Computed values

- BaRh(SO4)2 (P-1, triclinic): r2SCAN average Bader charge of Ba 1.73 e, average Bader charge of Rh 1.24 e, average Bader charge of S 4.06 e, average Bader charge of O -1.39 e
- Ba3Sr2Si2N6 (C2/c, monoclinic): r2SCAN elastic constant C46 -8.0 GPa
- Zr2VTe6 (C2/m, monoclinic), ultrathin sheet, number of layers: 1: rVV10 energy of cleavage 0.5 J m⁻²
- RbFeCrTe3 (P21/m, monoclinic): r²SCAN+rVV10 size of the spin moment per iron atom with spin-orbit interaction included 3.25 Bohr magnetons, size of the spin moment per chromium atom with spin-orbit interaction included 3.13 Bohr magnetons, size of the spin moment per tellurium atom with spin-orbit interaction included 0.14 Bohr magnetons, total spin magnetic moment with spin-orbit coupling 0.79 μB per formula unit
- HgSnS (P21/m, monoclinic): r²SCAN+rVV10 bulk modulus K 22 GPa
- V3Te2 (I4/mmm, tetragonal): LDA wavenumber of the lowest-lying optical phonon at the Brillouin zone centre (negative if imaginary) 43.55 cm-1
- BaPr2Sc2O7 (P42/mnm), O vacancy, site 8j at 0.31 0.31 0.29: r²SCAN with HSE06 band edges (remark: further charges may be stable; 4f levels left out) ε(+2/+1) − E_v 3.06 eV, E_c − ε(+2/+1) 2.12 eV, ε(+1/0) − E_v 3.97 eV, E_c − ε(+1/0) 1.20 eV
- 3R beta-CuSCN (R3m, rhombohedral), S self-interstitial: r²SCAN with HSE06 band edges E_ZPL (hole capture, initial charge -2) 2.12 eV, Franck-Condon shift d_FC for capture of a hole by a center of charge -2 0.33 eV, ⟨ħω⟩ (h⁺ capture, initial q = -2) 30 meV, classical activation barrier to radiationless hole capture at a centre of charge -2 2.43 eV, peak emission energy E_em for hole capture at charge -2 (if radiative) 1.79 eV, emission FWHM at 300 K for hole capture in charge state -2 0.32 eV
- columbite-type MgV2O6, F substituting for O, 8d (0.1, 0.4, 0.05), at the defect's most favourable chemical potentials: r²SCAN with HSE06 band edges (remark: further charges may be stable) formation energy in the +1 charge state with the Fermi level at the valence band maximum -2.02 eV, formation energy in the 0 charge state with the Fermi level at the valence band maximum 0.49 eV
- M-YTaO4, Y vacancy: r²SCAN with HSE06 band edges ZPL of the conduction-band-to-defect transition (initial charge state -2) 4.33 eV, d_FC (electron capture, initial charge state -2) 1.32 eV, ⟨ħω⟩ (e⁻ capture, initial q = -2) 46 meV, lower limit on the Huang–Rhys factor for electron capture by a center of charge -2 28.5, classical barrier for electron capture by multiphonon emission at a center of charge -2 1.72 eV, photoluminescence peak energy for radiative recombination of a conduction-band electron with the defect in charge state -2 3.01 eV
- NaLaHg2Ti4O12 (Imm2, orthorhombic), without spin polarization: r²SCANh computed bandgap energy 2.9 eV
- IrPt (I41/amd, tetragonal): r2SCAN volume per atom 15 Å3/atom
- La2RhAl (Amm2, orthorhombic): r2SCAN formation enthalpy -0.6 eV atom⁻¹
- thoreaulite (Ta2SnO6), ε = +2% along [010], all other strain components zero: DD-r²SCANH computed bandgap energy 3.7 eV
- InGaThCl6 (P-31c, trigonal): HSE06 computed bandgap energy 4.2 eV
- K2MoOCl5 (Pnma, orthorhombic): r²SCAN+U+rVV10 (remark: without LO-TO splitting) highest phonon wavenumber at q = 0 (without LO–TO splitting) 1016 cm-1
- La2Pd3AlSn4 (P-4m2, tetragonal): r2SCAN computed bandgap energy 0.0 eV
- CuCrF8 (I4/m, tetragonal): r²SCAN+U+rVV10 (remark: the magnetic order is undecided) maximum atomic magnetic moment μ_max 1.14 Bohr magnetons, spontaneous magnetization 0.09 T, magnetic energy difference ΔE = E_other − E_FM (lowest-energy other order) -83 meV per magnetic atom
- ordered Ga0.25Al0.75N (P-4m2, tetragonal): PBEsol wavenumber of the lowest-lying optical phonon at the Brillouin zone centre (negative if imaginary) 182.0 cm-1, orientation-averaged phonon thermal conductivity at 300 K 114.2 W/m-K, phonon thermal conductivity perpendicular to the c-axis at 300 K 136.5 W/m-K, κ_L along the c axis at 300 K 69.37 W/m-K, mean phonon thermal conductivity κ_ph at 300 K, excluding phonon-isotope scattering 118.3 W/m-K
- Sc3SbSe2 (P-3m1): r2SCAN spread of SC gap Δ(k) over the FS, r2SCAN 62 %, ξ_clean (r²SCAN) 299 nm, clean-limit London penetration depth (r2SCAN) 60 nm, electron–phonon coupling constant times mean square phonon energy in r2SCAN 166 meV², ω_log (r2SCAN) 15.6 meV
- TiCoRuAl (F-43m, cubic), at a temperature of 300 K: r2SCAN cubic-to-harmonic force ratio in percent at classical thermal displacements 9, percent of heat-carrying phonon scattering due to four-phonon processes 4, percentage of lattice thermal conductivity from wave-like tunnelling 0.00
- Au2MgZnAs2 (P-4m2): HSE12s volume per atom 20 Å3/atom
- Rb2VSeS2 (C2/m, monoclinic): r²SCAN+rVV10 ΔE_hull 3 meV atom⁻¹, atomization energy per atom 3.93 eV atom⁻¹, mass density 3.31 g/cm³
- NbPSe (Immm, orthorhombic): HSE06 computed bandgap energy 0.0 eV